Task: estimate the rVV10 result for Pb3GeO4 (space group Cm).
Answer: unit-cell volume 295.1 Å³ and number of atoms in the cell 16

Task: estimate the PBEsol result for MgZnO2 (space group C2/m).
Answer: unit cell volume 305.5 Å³ and number of formula units Z 8

Q: What does PBEsol give for monoclinic Au1 Cu1 In2 Ni1 (space group Cm)?
A: The conventional cell volume (Z = 2) is 170.9 Å³.

Task: estimate the PET-OMAD-S+D3(BJ) (machine-learned potential) result for trigonal Ga2 S1 Se1 (space group P3̄m1).
Answer: volume of the conventional unit cell 172.4 Å³ and number of formula units Z 2

Task: estimate the PBEsol result for tetragonal Ag1 Ga1 Se2 (space group P4̄m2).
Answer: cell volume V 97.20 Å³ and number of formula units Z 1

Q: What does PBEsol give for wurtzite HgS (space group P63mc) (remark: doubtful)?
A: The volume of the unit cell (4 atoms) is 102.2 Å³.

Q: What does PET-OMat-S (machine-learned potential) give for trigonal C4 Si2 Ta1 W1 (space group P3m1)?
A: The unit cell volume is 96.42 Å³ and the number of atoms in the cell is 8.

Q: What does r2SCAN give for triclinic Br6 Li1 Tl2 (space group P1̄)?
A: The cell volume V (Z = 2) is 566.5 Å³.

Q: What does BEEF-vdW give for trigonal Ga3 Ir2 (space group P3̄m1)?
A: The conventional cell volume is 81.94 Å³ and the number of atoms in the cell is 5.

Task: estimate the r2SCAN result for rhombohedral Nd1 O14 Sc3 Zr4 (space group R3̄m).
Answer: unit-cell volume (hexagonal axes) 829.6 Å³ and number of atoms in the cell 66

Task: estimate the MACE-MPA-0 (machine-learned potential) result for wurtzite AlP (space group P6₃mc).
Answer: cell volume V 83.18 Å³ and number of atoms in the cell 4

Task: estimate the r2SCAN+rVV10 result for Cs12Pb12B12Se37 (space group P1).
Answer: conventional cell volume 2305 Å³ and number of formula units Z 1